DFT results

Task: estimate the DFT (r2SCAN) result for In8La [I4/mmm, tetragonal].
Answer: 5p-projected electron count per In site in the occupied bands 1.8 and DOS-weighted average of E − EF over occupied In 5p states -3.45 eV

Q: What does r2SCAN+rVV10 give for ClI3Ru [Cmcm, orthorhombic]?
A: The 4d-projected electron count per Ru site in the occupied bands is 6.8, the band center ε_4d − E_VBM of occupied Ru states is -2.69 eV, the 5p-projected electron count per I site in the occupied bands is 5.0, the band center ε_5p − E_VBM of occupied I states is -2.36 eV, the 3p-projected electron count per Cl site in the occupied bands is 5.4 and the band center ε_3p − E_VBM of occupied Cl states is -2.48 eV.

Task: estimate the DFT (r2SCAN) result for Na2BeSi2O6 [Fdd2].
Answer: 3p-projected electron count per Si site in the occupied bands 0.9, band center ε_3p − E_VBM of occupied Si states -4.12 eV, 2p-projected electron count per O site in the occupied bands 5.2 and band center ε_2p − E_VBM of occupied O states -2.32 eV

Task: estimate the r2SCAN+rVV10 result for C12H8N4S [C2/c, monoclinic].
Answer: 3p-projected electron count per S site in the occupied bands 3.8 and band center ε_3p − E_VBM of occupied S states -3.42 eV

Task: estimate the DFT (r2SCAN) result for La2MgPdO6 [R-3].
Answer: 5d-projected electron count per La site in the occupied bands 1.2, band center ε_5d − E_VBM of occupied La states -2.66 eV, 4f-projected electron count per La site in the occupied bands 0.2, band center ε_4f − E_VBM of occupied La states -1.85 eV, 4d-projected electron count per Pd site in the occupied bands 7.8 and band center ε_4d − E_VBM of occupied Pd states -3.68 eV

Q: What does DFT (r2SCAN) give for PPt2Zr6 [P-62m, hexagonal]?
A: The 4d-projected electron count per Zr site in the occupied bands is 3.1, the DOS-weighted average of E − EF over occupied Zr 4d states is -1.87 eV, the 5d-projected electron count per Pt site in the occupied bands is 8.8, the DOS-weighted average of E − EF over occupied Pt 5d states is -3.93 eV, the 3p-projected electron count per P site in the occupied bands is 3.7 and the DOS-weighted average of E − EF over occupied P 3p states is -4.12 eV.

Q: What does DFT (r2SCAN) give for AuCu2Pt [Cmmm, orthorhombic]?
A: The 5d-projected electron count per Pt site in the occupied bands is 9.2, the DOS-weighted average of E − EF over occupied Pt 5d states is -2.89 eV, the 3d-projected electron count per Cu site in the occupied bands is 9.8, the DOS-weighted average of E − EF over occupied Cu 3d states is -2.36 eV, the 5d-projected electron count per Au site in the occupied bands is 9.7 and the DOS-weighted average of E − EF over occupied Au 5d states is -4.76 eV.

Task: estimate the DFT (r2SCAN) result for CaF6K2Pb [P2_1/c, monoclinic].
Answer: 3p-projected electron count per K site in the occupied bands 6.0, band center ε_3p − E_VBM of occupied K states -11.18 eV, 6s-projected electron count per Pb site in the occupied bands 1.9, band center ε_6s − E_VBM of occupied Pb states -4.40 eV, 6p-projected electron count per Pb site in the occupied bands 0.7 and band center ε_6p − E_VBM of occupied Pb states -3.21 eV

Task: estimate the DFT (r2SCAN) result for FS2ScSr [P4/mmm, tetragonal].
Answer: 3d-projected electron count per Sc site in the occupied bands 1.4, band center ε_3d − E_VBM of occupied Sc states -3.68 eV, 3p-projected electron count per S site in the occupied bands 5.1, band center ε_3p − E_VBM of occupied S states -2.06 eV, 2p-projected electron count per F site in the occupied bands 5.6 and band center ε_2p − E_VBM of occupied F states -5.92 eV

Q: What does r2SCAN+rVV10 give for Cs5PTe [P4/mmm, tetragonal]?
A: The 5p-projected electron count per Cs site in the occupied bands is 6.0, the band center ε_5p − E_VBM of occupied Cs states is -10.31 eV, the 3p-projected electron count per P site in the occupied bands is 4.8, the band center ε_3p − E_VBM of occupied P states is -0.56 eV, the 5s-projected electron count per Te site in the occupied bands is 1.9 and the band center ε_5s − E_VBM of occupied Te states is -10.77 eV.

Task: estimate the DFT (r2SCAN) result for CoGaRuZn [I-4m2, tetragonal].
Answer: 4s-projected electron count per Ga site in the occupied bands 1.2, DOS-weighted average of E − EF over occupied Ga 4s states -7.46 eV, 4p-projected electron count per Ga site in the occupied bands 2.6 and DOS-weighted average of E − EF over occupied Ga 4p states -3.96 eV

Task: estimate the DFT (r2SCAN) result for CaNiGe [I41md].
Answer: 3d-projected electron count per Ni site in the occupied bands 9.0, DOS-weighted average of E − EF over occupied Ni 3d states -1.77 eV, 4s-projected electron count per Ge site in the occupied bands 1.6, DOS-weighted average of E − EF over occupied Ge 4s states -8.67 eV, 4p-projected electron count per Ge site in the occupied bands 3.6 and DOS-weighted average of E − EF over occupied Ge 4p states -2.52 eV

Q: What does DFT (r2SCAN) give for AuMg4Y [P-62m, hexagonal]?
A: The 4d-projected electron count per Y site in the occupied bands is 2.7, the DOS-weighted average of E − EF over occupied Y 4d states is -1.41 eV, the 5d-projected electron count per Au site in the occupied bands is 9.7 and the DOS-weighted average of E − EF over occupied Au 5d states is -5.21 eV.

Task: estimate the DFT (r2SCAN) result for CeLaPd6 [P4/mmm, tetragonal].
Answer: 4f-projected electron count per Ce site in the occupied bands 1.0, DOS-weighted average of E − EF over occupied Ce 4f states -1.36 eV, 4d-projected electron count per Pd site in the occupied bands 9.2 and DOS-weighted average of E − EF over occupied Pd 4d states -3.03 eV

Q: What does r2SCAN+rVV10 give for FH8N2O3P [Pna2_1, orthorhombic]?
A: The 2p-projected electron count per O site in the occupied bands is 5.0, the band center ε_2p − E_VBM of occupied O states is -2.07 eV, the 2p-projected electron count per F site in the occupied bands is 5.6 and the band center ε_2p − E_VBM of occupied F states is -4.91 eV.

Task: estimate the DFT (r2SCAN) result for CsGa3 [I-4m2].
Answer: 5p-projected electron count per Cs site in the occupied bands 5.9, band center ε_5p − E_VBM of occupied Cs states -9.96 eV, 4s-projected electron count per Ga site in the occupied bands 1.1, band center ε_4s − E_VBM of occupied Ga states -6.06 eV, 4p-projected electron count per Ga site in the occupied bands 2.1 and band center ε_4p − E_VBM of occupied Ga states -2.96 eV

Q: What does r2SCAN+rVV10 give for Br4HfI2Tl2 [C2/m, monoclinic]?
A: The 6s-projected electron count per Tl site in the occupied bands is 2.0, the band center ε_6s − E_VBM of occupied Tl states is -3.68 eV, the 6p-projected electron count per Tl site in the occupied bands is 0.8, the 5d-projected electron count per Hf site in the occupied bands is 2.5, the 5p-projected electron count per I site in the occupied bands is 5.2 and the band center ε_5p − E_VBM of occupied I states is -1.16 eV.

Task: estimate the DFT (r2SCAN) result for La3AgZn8 [R3m].
Answer: 3d-projected electron count per Zn site in the occupied bands 10 and DOS-weighted average of E − EF over occupied Zn 3d states -7.38 eV

Task: estimate the DFT (r2SCAN) result for Ge2PtRhZn4 [P-6m2, hexagonal].
Answer: 4s-projected electron count per Ge site in the occupied bands 1.6, DOS-weighted average of E − EF over occupied Ge 4s states -9.49 eV, 4p-projected electron count per Ge site in the occupied bands 3.3 and DOS-weighted average of E − EF over occupied Ge 4p states -4.25 eV

Q: What does r2SCAN+rVV10 give for Bi4La3Y [Cmmm, orthorhombic]?
A: The 6p-projected electron count per Bi site in the occupied bands is 3.8 and the DOS-weighted average of E − EF over occupied Bi 6p states is -1.84 eV.

Q: What does DFT (r2SCAN) give for AlLiMo2O8 [P-1, triclinic]?
A: The 3p-projected electron count per Al site in the occupied bands is 0.6, the band center ε_3p − E_VBM of occupied Al states is -4.10 eV, the 4d-projected electron count per Mo site in the occupied bands is 3.4, the band center ε_4d − E_VBM of occupied Mo states is -3.71 eV, the 2p-projected electron count per O site in the occupied bands is 4.8 and the band center ε_2p − E_VBM of occupied O states is -2.12 eV.

Task: estimate the DFT (r2SCAN) result for B2 MoTa.
Answer: 5d-projected electron count per Ta site in the occupied bands 3.9, DOS-weighted average of E − EF over occupied Ta 5d states -2.03 eV, 4d-projected electron count per Mo site in the occupied bands 5.3 and DOS-weighted average of E − EF over occupied Mo 4d states -1.96 eV

Task: estimate the r2SCAN+U result for ScGaCr2O6 [R3].
Answer: 3d-projected electron count per Sc site in the occupied bands 1.2, band center ε_3d − E_VBM of occupied Sc states -3.67 eV, 4s-projected electron count per Ga site in the occupied bands 0.5, band center ε_4s − E_VBM of occupied Ga states -6.32 eV, 4p-projected electron count per Ga site in the occupied bands 0.7 and band center ε_4p − E_VBM of occupied Ga states -4.63 eV

Q: What does DFT (r2SCAN) give for CuF5K [Immm, orthorhombic]?
A: The 3p-projected electron count per K site in the occupied bands is 6.0, the band center ε_3p − E_VBM of occupied K states is -9.26 eV, the 3d-projected electron count per Cu site in the occupied bands is 8.6, the band center ε_3d − E_VBM of occupied Cu states is -3.97 eV, the 2p-projected electron count per F site in the occupied bands is 5.5 and the band center ε_2p − E_VBM of occupied F states is -1.78 eV.